First-principles data

HfAuIn (F-43m) was studied in r²SCAN+SOC (remark: The undoped crystal's own electrons and holes change the coefficient by 10 μV/K or more up to 10¹⁹ per cm³ at 600 K and up to 10²⁰ at 900 K, and the second set's often at heavier doping and lower temperature too. Those values, of which some even have their sign reversed, hang on the gap, and on giving electrons and holes the same relaxation time. HSE06 gives these bands a gap of 0.51 eV), where its undoped Seebeck coefficient with scattering by density of states (300 K) equals -576 μV/K, its undoped Seebeck coefficient with scattering by density of states (600 K) equals -310 μV/K and its undoped Seebeck coefficient with scattering by density of states (900 K) equals -224 μV/K.